First-principles data

Cs(NH3)OH (C2/m) by r2SCAN+rVV10 → hole mass (along b) 8.0 m_e, hole mass (at 3° from the normal to the bc plane) 12 m_e, hole mass (at 3° from c) 12 m_e
Ni3Sb (Pm-3m) by DFT-r2SCAN → density 9.829 g/cm³, mean distance to the nearest neighbour 2.611 Å, lattice constant a 3.692 Å, mean distance from the Sb site to its 12 nearest neighbours 2.611 Å
SrMgP3O2N5 (P21/c) by DFT-r2SCAN → bulk modulus 111 GPa
ZrOTe (P4/nmm), Nb on Zr's site by r2SCAN+rVV10 with HSE06 band edges → zero phonon line (electron capture at charge +1) 1.12 eV, relaxation energy (electron capture at charge +1) 0.20 eV, mean phonon energy (electron capture at charge +1) 47 meV, lower bound on the Huang Rhys factor (electron capture at charge +1) 4.2, classical barrier to nonradiative capture (electron capture at charge +1) 1.07 eV, emission peak if radiative (electron capture at charge +1) 0.92 eV
Y3Mg (Immm) by DFT-r2SCAN → absorption of a small sphere in water (400 to 700 nm) 21 μm²/μm³, absorption of a small sphere in water (700 to 1350 nm) 7.1 μm²/μm³
a-Ge0.42As0.28Se0.3 by r2SCAN+rVV10 (remark: a learned potential made the glass; this method failed its lab check; its conductivities tend to be low) → Allen-Feldman thermal conductivity at 300 K 0.216 W/(m K), thermal diffusivity at 300 K 0.141 mm²/s
BeIn2I4 (P21) by r2SCAN+rVV10 → field gradient Vzz (Be) 0.022 ×10²¹ V/m², field gradient's asymmetry (Be) 0.65, quadrupole coupling size (Be) 0.028 MHz, highest NQR line (Be) 0.015 MHz
Cmcm TiSi2(010) on Fm-3m ZrN(100) by r2SCAN+rVV10 → shortest distance across 2.83 Å
Mg2Ni3Rh (R-3m) by DFT-r2SCAN → interband ε2 (0.5 eV) 115, interband ε2 (0.75 eV) 64, interband ε2 (1 eV) 45, interband ε2 (1.25 eV) 30, interband ε2 (1.5 eV) 22, interband ε2 (2 eV) 19
Co2PdZn2 (P4/mmm) by DFT-r2SCAN → density 9.35 g/cm³, cohesive energy 3.52 eV/atom, states at Fermi level 0.51 per eV per atom
Cs6Po2Se (Immm) by r2SCAN+rVV10 → nearest neighbours (Cs–Se) 3.64 Å, nearest neighbours (Cs–Po) 3.87 Å
P63/mmc MoS2(0001) on P63mc PbI2(0001) [4H polytype] by r2SCAN+rVV10 → work of separation 0.23 J/m², shortest distance across 3.58 Å, interface dipole 0.08 eV
BaNb4O11 (P6322), (10-12) surface, ending in O over O and 2 Nb by DFT-r2SCAN → empty surface states below conduction bottom 0.26 eV, tensile surface stress averaged over directions -0.4 N/m
Mn2Fe3Al4 (I4/mmm) by DFT-r2SCAN → shear modulus 74 GPa, Young's modulus 185 GPa
two-layer CrI3 slab by r2SCAN+rVV10 (remark: this method failed a lab check: normal stiffness) → normal stiffness 37.8 GPa/nm
Sr2Ru7B8 (P42/m) by DFT-r2SCAN (remark: metallic, and in good metals electrons carry most of the heat) → bulk over shear modulus 1.84, longitudinal sound speed 6.81 km/s, transverse sound speed 3.82 km/s, mean sound speed 4.25 km/s, Debye temperature 547 K, minimum lattice thermal conductivity 1.5 W/(m K)
RbAu(110)/Ga2Te5(121) junction by r2SCAN+rVV10 → work of separation 0.727 J/m², shortest distance across 2.47 Å, interface dipole -2.35 eV
MgCuAs (P4/nmm), interstitial As by r2SCAN with HSE06 band edges (remark: further charges may be stable) → transition level above valence band (0/-1) 0.01 eV, transition level below conduction band (0/-1) 0.22 eV
HfTaW (Imma) by DFT-PBEsol → phonon-limited resistivity at 300 K 24.3 μΩ cm
monolayer PbFI stacked on monolayer WSi2N4 by HSE06 with r2SCAN's spin-orbit shift → calculated lower sheet's gap 2.730 eV, calculated upper sheet's gap 2.774 eV
C26H26S2 (P-1), at 2 GPa by rVV10 (remark: doubtful: the cell isn't fully relaxed) → mean electron mass 2.64 m_e
Ba2OSe (Pmn21), Ba vacancy, site 2a at 0 0.07 0 by r2SCAN+rVV10 with HSE06 band edges → emission width at 300 K (electron capture at charge -1) 0.48 eV
bilayer strontium ruthenate (I4/mmm), under biaxial strain of -2.4% in the (001) plane, other dimensions fixed by DFT-r2SCAN → mean distance to the nearest neighbour 2.091 Å, shortest distance from O to its first shell of neighbours 1.925 Å, longest distance from O to its first shell of neighbours 2.002 Å
Sc6AsPS4 (Pmmm), 1 + 1 superlattice by PET-OMat-S (machine-learned potential) → energy of formation -1.76 eV/atom